Simulation summary

Task: estimate the r2SCAN meta-GGA result for LuMnGe2 (Cmmm).
Answer: cell volume 857.3 Å³, number of atoms in the cell 48 and volume per atom 17.86 Å³

Task: estimate the DFT (PBE) result for DyCoSi4 (Pbam).
Answer: unit cell volume (Z = 4) 418.6 Å³ and volume per atom 17.44 Å³